* NbTeSe4 [C2/c, #15]: r2SCAN+rVV10 bare intraband plasma frequency ħω_p 1.86 eV, smallest principal Drude plasma energy ħω_p 1.16 eV, lowest plasmon energy 19.98 eV, percentage of solar radiation absorbed by an opaque slab 54 %, spectral width of the indefinite-permittivity range 0.00 eV
* TiCrGe [I4/mmm, #139]: r2SCAN bare intraband plasma frequency ħω_p 3.25 eV, smallest principal Drude plasma energy ħω_p 2.49 eV, lowest plasmon energy 18.29 eV, −ε1/ε2 at 633 nm 0.05, percentage of solar radiation absorbed by an opaque slab 45 %, luminous transmittance of a 10 nm thick film 26 %
* HfCoGa2 [I4mm, #107]: r2SCAN bare intraband plasma frequency ħω_p 1.26 eV, smallest principal Drude plasma energy ħω_p 0.94 eV, lowest plasmon energy 17.35 eV, percentage of solar radiation absorbed by an opaque slab 48 %, luminous transmittance of a 10 nm thick film 20 %, spectral width of the indefinite-permittivity range 0.00 eV
* VRu5Ga4 [P4/mmm, #123]: r2SCAN bare intraband plasma frequency ħω_p 5.18 eV, smallest principal Drude plasma energy ħω_p 2.80 eV, lowest plasmon energy 20.07 eV, percentage of solar radiation absorbed by an opaque slab 43 %, luminous transmittance of a 10 nm thick film 23 %, spectral width of the indefinite-permittivity range 0.00 eV
* LaPdAgZn [R3m]: r2SCAN bare intraband plasma frequency ħω_p 4.76 eV, smallest principal Drude plasma energy ħω_p 3.22 eV, lowest plasmon energy 9.25 eV, −ε1/ε2 at 633 nm 0.61, percentage of solar radiation absorbed by an opaque slab 37 %, luminous transmittance of a 10 nm thick film 41 %
* Y2PtAu3 [Pmm2, #25]: r2SCAN bare intraband plasma frequency ħω_p 4.98 eV, smallest principal Drude plasma energy ħω_p 4.00 eV, lowest plasmon energy 11.30 eV, −ε1/ε2 at 633 nm 0.55, percentage of solar radiation absorbed by an opaque slab 40 %, luminous transmittance of a 10 nm thick film 46 %
* ordered Ni2Ga0.5Al0.5 [C2/m, #12]: r2SCAN bare intraband plasma frequency ħω_p 5.52 eV, smallest principal Drude plasma energy ħω_p 5.28 eV, lowest plasmon energy 18.12 eV, −ε1/ε2 at 633 nm 0.51, percentage of solar radiation absorbed by an opaque slab 37 %, luminous transmittance of a 10 nm thick film 37 %
* Sr2LaIr [Amm2, #38]: r2SCAN+rVV10 bare intraband plasma frequency ħω_p 2.37 eV, smallest principal Drude plasma energy ħω_p 1.74 eV, lowest plasmon energy 9.94 eV, −ε1/ε2 at 633 nm 0.11, percentage of solar radiation absorbed by an opaque slab 45 %, luminous transmittance of a 10 nm thick film 33 %
* Sr2Zn3InSn4 [P-4m2, #115]: r2SCAN bare intraband plasma frequency ħω_p 4.62 eV, smallest principal Drude plasma energy ħω_p 1.08 eV, lowest plasmon energy 11.96 eV, percentage of solar radiation absorbed by an opaque slab 40 %, luminous transmittance of a 10 nm thick film 16 %, spectral width of the indefinite-permittivity range 0.71 eV
* Pt5CuSi [P4/mmm]: r2SCAN bare intraband plasma frequency ħω_p 6.00 eV, lowest plasmon energy 22.83 eV, −ε1/ε2 at 633 nm 0.47, percentage of solar radiation absorbed by an opaque slab 31 %, luminous transmittance of a 10 nm thick film 23 %, spectral width of the indefinite-permittivity range 0.00 eV
* Pt2AuIn2 [P4/mbm, #127]: r2SCAN bare intraband plasma frequency ħω_p 6.17 eV, smallest principal Drude plasma energy ħω_p 5.88 eV, lowest plasmon energy 10.80 eV, −ε1/ε2 at 633 nm 0.47, percentage of solar radiation absorbed by an opaque slab 32 %, luminous transmittance of a 10 nm thick film 28 %
* Y4Mg3Pt2 [P2/m, #10]: r2SCAN bare intraband plasma frequency ħω_p 3.00 eV, smallest principal Drude plasma energy ħω_p 2.46 eV, lowest plasmon energy 12.47 eV, −ε1/ε2 at 633 nm 0.25, percentage of solar radiation absorbed by an opaque slab 40 %, luminous transmittance of a 10 nm thick film 33 %
* NbV2Ga2 [P4/mbm, #127]: r2SCAN bare intraband plasma frequency ħω_p 2.84 eV, smallest principal Drude plasma energy ħω_p 2.10 eV, lowest plasmon energy 18.92 eV, percentage of solar radiation absorbed by an opaque slab 44 %, luminous transmittance of a 10 nm thick film 20 %, spectral width of the indefinite-permittivity range 0.00 eV
* La2NiSn3 [Cm, #8]: r2SCAN bare intraband plasma frequency ħω_p 1.76 eV, smallest principal Drude plasma energy ħω_p 1.53 eV, lowest plasmon energy 13.00 eV, −ε1/ε2 at 633 nm 0.02, percentage of solar radiation absorbed by an opaque slab 44 %, luminous transmittance of a 10 nm thick film 25 %
* Sc4RuIn3 [P4/mmm, #123]: r2SCAN bare intraband plasma frequency ħω_p 3.35 eV, smallest principal Drude plasma energy ħω_p 2.89 eV, lowest plasmon energy 12.85 eV, percentage of solar radiation absorbed by an opaque slab 45 %, luminous transmittance of a 10 nm thick film 22 %, spectral width of the indefinite-permittivity range 0.00 eV
* Zr6RuZn5 [Cmmm, #65]: r2SCAN bare intraband plasma frequency ħω_p 1.63 eV, smallest principal Drude plasma energy ħω_p 1.39 eV, lowest plasmon energy 15.13 eV, percentage of solar radiation absorbed by an opaque slab 43 %, luminous transmittance of a 10 nm thick film 18 %, spectral width of the indefinite-permittivity range 0.00 eV
* BaSn2Te4 [I422]: r2SCAN+rVV10 bare intraband plasma frequency ħω_p 3.16 eV, smallest principal Drude plasma energy ħω_p 2.20 eV, lowest plasmon energy 1.29 eV, spectral width of the transmission window above the plasmon 0.00 eV, percentage of solar radiation absorbed by an opaque slab 64 %, luminous transmittance of a 10 nm thick film 43 %
* Sc5SnTe5 [C2/m]: r2SCAN+rVV10 bare intraband plasma frequency ħω_p 2.57 eV, smallest principal Drude plasma energy ħω_p 2.40 eV, lowest plasmon energy 16.27 eV, percentage of solar radiation absorbed by an opaque slab 62 %, luminous transmittance of a 10 nm thick film 37 %, spectral width of the indefinite-permittivity range 0.00 eV
* Sc6P5 [C2/m]: r2SCAN bare intraband plasma frequency ħω_p 2.55 eV, smallest principal Drude plasma energy ħω_p 2.46 eV, lowest plasmon energy 17.10 eV, percentage of solar radiation absorbed by an opaque slab 60 %, luminous transmittance of a 10 nm thick film 30 %, spectral width of the indefinite-permittivity range 0.00 eV
* Pt2InBi [P-6m2]: r2SCAN bare intraband plasma frequency ħω_p 6.28 eV, smallest principal Drude plasma energy ħω_p 4.60 eV, lowest plasmon energy 12.02 eV, −ε1/ε2 at 633 nm 0.33, percentage of solar radiation absorbed by an opaque slab 37 %, luminous transmittance of a 10 nm thick film 21 %
* Cu4Zn5Si [C2/m]: r2SCAN bare intraband plasma frequency ħω_p 6.61 eV, smallest principal Drude plasma energy ħω_p 6.08 eV, lowest plasmon energy 14.46 eV, −ε1/ε2 at 633 nm 0.76, percentage of solar radiation absorbed by an opaque slab 25 %, luminous transmittance of a 10 nm thick film 22 %
* Ta2Ni3Al [P63/mmc]: r2SCAN bare intraband plasma frequency ħω_p 3.31 eV, smallest principal Drude plasma energy ħω_p 3.07 eV, lowest plasmon energy 8.75 eV, percentage of solar radiation absorbed by an opaque slab 39 %, luminous transmittance of a 10 nm thick film 18 %, spectral width of the indefinite-permittivity range 0.00 eV
* MoMnInC [P-3m1]: r2SCAN bare intraband plasma frequency ħω_p 3.63 eV, smallest principal Drude plasma energy ħω_p 1.71 eV, lowest plasmon energy 15.42 eV, percentage of solar radiation absorbed by an opaque slab 47 %, luminous transmittance of a 10 nm thick film 21 %, spectral width of the indefinite-permittivity range 0.00 eV
* Ca2Ag2Si [C2/c, #15]: r2SCAN bare intraband plasma frequency ħω_p 2.13 eV, smallest principal Drude plasma energy ħω_p 1.78 eV, lowest plasmon energy 11.35 eV, −ε1/ε2 at 633 nm 0.32, percentage of solar radiation absorbed by an opaque slab 42 %, luminous transmittance of a 10 nm thick film 27 %